DFT results

IrPtTaV [Pmmm] / DFT (r2SCAN) / energy above hull 25 meV/atom / cohesive energy 7.03 eV/atom / states at Fermi level 0.51 per eV per atom / unenhanced Sommerfeld coefficient 4.76 mJ/(mol K²) / density 17.09 g/cm³ / formation energy with spin-orbit coupling -0.670 eV/atom
TmNi2Al3 [P6/mmm] / r2SCAN+DMFT at 600 K with a fixed double counting (remark: 4f levels left out) / magnetic ions' share of the states at the poorer edge of the gap by DMFT, taken as 0 if there is no gap or a wide band sets it 0.00 % / electronic heat capacity coefficient by DMFT 5.22 mJ/(mol K²)
Cr4Ru [I4/m], (100)-plane biaxial strain: -2% / PBEsol+DMFT / electronic heat capacity coefficient γ 17.600 mJ/(mol K²)
Mo5Ta3 [Im-3m] / DFT (r2SCAN) / lowest optical phonon at the zone centre (negative if imaginary) 141.8 cm⁻¹ / mean linear thermal expansion coefficient at 300 K 5.157 10⁻⁶/K / mean Grüneisen parameter at 300 K 1.613 / heat capacity at constant pressure at 300 K 191.04 J/(mol K) / entropy at 298.15 K 246.24 J/(mol K)
MgNi2Sb [Fm-3m] / a learned potential, quasi-harmonic to first order, at constant pressure, on a structure that the potential relaxed and DFT didn't / heat capacity at constant pressure at 300 K by a learned potential 99.2 J/(mol K)
LaNi2PSn [P4/nmm] / DFT (r2SCAN) / energy above hull 83 meV/atom / cohesive energy 4.75 eV/atom / states at Fermi level 0.58 per eV per atom / unenhanced Sommerfeld coefficient 6.85 mJ/(mol K²) / density 7.45 g/cm³ / formation energy with spin-orbit coupling -0.777 eV/atom
TiMo3 [Fm-3m] / PET-OMAD-S (machine-learned potential) / lowest optical phonon at the zone centre (negative if imaginary) 197.2 cm⁻¹ / mean linear thermal expansion coefficient at 300 K 6.080 10⁻⁶/K / mean Grüneisen parameter at 300 K 1.561 / heat capacity at constant pressure at 300 K 92.88 J/(mol K) / entropy at 298.15 K 112.40 J/(mol K)
CaIr2Sb2 [P4/nmm] / DFT (r2SCAN) / energy above hull 78 meV/atom / cohesive energy 4.82 eV/atom / states at Fermi level 0.40 per eV per atom / unenhanced Sommerfeld coefficient 4.75 mJ/(mol K²) / density 10.43 g/cm³ / formation energy with spin-orbit coupling -0.518 eV/atom
La3N6V2 [I4/mmm] / DFT (r2SCAN) / energy above hull 0.0 meV/atom / cohesive energy 6.07 eV/atom / states at Fermi level 0.25 per eV per atom / unenhanced Sommerfeld coefficient 6.5 mJ/(mol K²) / density 6.58 g/cm³
C4Hf3Nb [Pmmm] / PBEsol+DMFT / electronic heat capacity coefficient γ 3.968 mJ/(mol K²)
Au2PdSn [I-4m2] / DFT (r2SCAN) / energy above hull 85 meV/atom / cohesive energy 3.72 eV/atom / states at Fermi level 0.40 per eV per atom / unenhanced Sommerfeld coefficient 3.72 mJ/(mol K²) / density 14.41 g/cm³ / formation energy with spin-orbit coupling -0.164 eV/atom
SnY [Pnma] / DFT (r2SCAN) / energy above hull 13 meV/atom / cohesive energy 4.53 eV/atom / states at Fermi level 0.44 per eV per atom / unenhanced Sommerfeld coefficient 2.08 mJ/(mol K²) / density 6.26 g/cm³ / formation energy with spin-orbit coupling -0.841 eV/atom
Hf2N2S [P-3m1] / PET-OMAD-S (machine-learned potential) / entropy at 298.15 K 110.00 J/(mol K)
BaGe2N5Nb [R3m] / PET-MAD, harmonic, at constant volume, on a structure that the potential relaxed and DFT didn't / harmonic heat capacity at 298 K by a learned potential 162.9 J/(mol K)
C4Cr2HfSi [P3m1] / PBEsol+DMFT / electronic heat capacity coefficient γ 9.776 mJ/(mol K²)
Al2BiSe4 [P4/nnc] / r2SCAN+rVV10 / isochoric heat capacity (50 K) 61.6 J/(mol K) / isochoric heat capacity (100 K) 107.8 J/(mol K) / isochoric heat capacity (200 K) 147.0 J/(mol K) / isochoric heat capacity (298 K) 160.3 J/(mol K) / isochoric heat capacity (600 K) 170.8 J/(mol K) / isochoric heat capacity (1000 K) 172.9 J/(mol K)